Simulation summary

With DFT-r2SCAN, we obtain for lanthanum oxyorthosilicate [C2/c] a mean coefficient of linear thermal expansion at 100 K of 4.2 ppm/K, a mean coefficient of linear thermal expansion at 200 K of 6.7 ppm/K, a mean coefficient of linear thermal expansion at 300 K of 7.8 ppm/K, a mean coefficient of linear thermal expansion at 400 K of 8.4 ppm/K, a mean coefficient of linear thermal expansion at 500 K of 8.8 ppm/K and a mean coefficient of linear thermal expansion at 700 K of 9.2 ppm/K.
With DFT-r2SCAN, we obtain for zirconium tetrafluoride [P2₁/c] a mean coefficient of linear thermal expansion at 100 K of 3.1 ppm/K, a mean coefficient of linear thermal expansion at 200 K of 7.0 ppm/K, a mean coefficient of linear thermal expansion at 300 K of 8.8 ppm/K, a mean coefficient of linear thermal expansion at 400 K of 9.6 ppm/K, a mean coefficient of linear thermal expansion at 500 K of 10.0 ppm/K and a mean coefficient of linear thermal expansion at 700 K of 10.4 ppm/K.
Calculations on SnCu₄P₁₀ [R3m] with DFT-r2SCAN yield a mean coefficient of linear thermal expansion at 100 K of 5.2 ppm/K, a mean coefficient of linear thermal expansion at 200 K of 8.2 ppm/K, a mean coefficient of linear thermal expansion at 300 K of 9.6 ppm/K, a mean coefficient of linear thermal expansion at 400 K of 10.2 ppm/K, a mean coefficient of linear thermal expansion at 500 K of 10.5 ppm/K and a mean coefficient of linear thermal expansion at 700 K of 10.8 ppm/K.